First-principles data

Task: estimate the r²SCAN result for CuSb3P6O24 in R3.
Answer: isochoric specific heat capacity (298 K) 0.540 J g⁻¹ K⁻¹

Task: estimate the r²SCAN result for half-Heusler TiPtSn in F-43m.
Answer: isochoric specific heat capacity (298 K) 0.194 J g⁻¹ K⁻¹

Q: What does r²SCAN give for ordered inverse spinel magnesium orthotitanate?
A: The isochoric specific heat capacity (298 K) is 0.790 J g⁻¹ K⁻¹.

Task: estimate the r²SCAN result for aluminum monoxycarbide in P-4m2.
Answer: isochoric specific heat capacity (298 K) 0.800 J g⁻¹ K⁻¹

Task: estimate the r2SCAN+rVV10 result for δ-cesium tin triiodide.
Answer: isochoric specific heat capacity (298 K) 0.195 J g⁻¹ K⁻¹

Q: What does r²SCAN give for CaTiB2O6 in R-3?
A: The isochoric specific heat capacity (298 K) is 0.764 J g⁻¹ K⁻¹.

Task: estimate the r2SCAN+U+rVV10 result for C10H16CoO10 in P-1.
Answer: isochoric specific heat capacity (298 K) 1.08 J g⁻¹ K⁻¹

Q: What does r2SCAN+rVV10 give for PbICl in Pnma?
A: The isochoric specific heat capacity (298 K) is 0.198 J g⁻¹ K⁻¹.

Q: What does r²SCAN give for CaAl2O(BO3)2 in R-3c?
A: The isochoric specific heat capacity (298 K) is 0.801 J g⁻¹ K⁻¹.

Q: What does r²SCAN give for zincblende zinc sulphide?
A: The isochoric specific heat capacity (298 K) is 0.461 J g⁻¹ K⁻¹.

Task: estimate the r²SCAN result for SnCuYSe3 in P2_1/m.
Answer: isochoric specific heat capacity (298 K) 0.285 J g⁻¹ K⁻¹

Task: estimate the r²SCAN result for InAsO4·H2O in P-1.
Answer: isochoric specific heat capacity (298 K) 0.524 J g⁻¹ K⁻¹

Task: estimate the r²SCAN result for kyanite-type Al2GeO5.
Answer: isochoric specific heat capacity (298 K) 0.629 J g⁻¹ K⁻¹

Q: What does r2SCAN+rVV10 give for CuK2Br3 in Pnma?
A: The isochoric specific heat capacity (298 K) is 0.384 J g⁻¹ K⁻¹.

Task: estimate the r2SCAN+U result for FeNi2AsO6 in R3.
Answer: isochoric specific heat capacity (298 K) 0.535 J g⁻¹ K⁻¹

Task: estimate the r²SCAN result for Au2PdF8 in P2_1/c.
Answer: isochoric specific heat capacity (298 K) 0.353 J g⁻¹ K⁻¹